MgBe7S5Se3 in P3m1
functional: r²SCAN+SOC
volume of the conventional unit cell (16 atoms): 262.7 Å³

Ni3InSnS2 in R-3m
functional: HISS
volume of the conventional unit cell (hexagonal axes): 333.0 Å³
number of formula units Z: 3